Simulation summary

* Sn5S4Cl2 in Pma2, orthorhombic: r2SCAN+rVV10 magnetic moment per formula unit 0.00 μB
* SmFeO3 (samarium ferrite) in R3c, rhombohedral: r²SCAN (remark: 4f moments left out) total magnetic moment 0.00 μB per formula unit
* 1T-NiLi2O2: LDA+U+SOC (remark: other calculations of this phase find no net moment) total magnetic moment per formula unit 1.99 μB
* Rb3Mn2AuF12 in Pmm2: r2SCAN+U total magnetic moment per formula unit 6.00 μB
* NiPtCo6 in C2/m, monoclinic: r²SCAN magnetic moment 12.25 μB/formula unit
* ReRb2Cl6 in Fm-3m, cubic: r²SCAN (remark: not the ground state) total spin moment 3.00 μB/formula unit
* AlBSF4 in Fmmm, orthorhombic: r2SCAN+rVV10 total spin moment 0.00 μB per formula unit
* Ni2RbP2 in Cmcm, orthorhombic: r²SCAN magnetic moment 0.00 μB per formula unit
* LiCu4Ga15As10S10 in P-4: r²SCAN net moment 0.00 μB/formula unit
* PdPtCoFe9 in Pm, monoclinic: MS2 (remark: another spin order may be lower) total magnetic moment 27.35 μB/formula unit
* SnCoCsO4 in Pmmn, orthorhombic: r2SCAN+rVV10 magnetic moment per formula unit 0.00 μB
* CrNaK2As2 in Ibam, orthorhombic: r²SCAN magnetic moment per formula unit 3.0 μB
* GaZnPS in P3m1, trigonal: r²SCAN magnetic moment 0.00 μB/formula unit
* Mn3Mo in Immm: PBEsol+SOC (remark: another spin order may be lower) total magnetic moment 3.32 μB per formula unit
* Rh2La in P6/mmm, hexagonal: r²SCAN (remark: the magnetic order is undecided) net moment per formula unit 0.00 μB
* beta-MnNi: WC net moment per formula unit 4.33 μB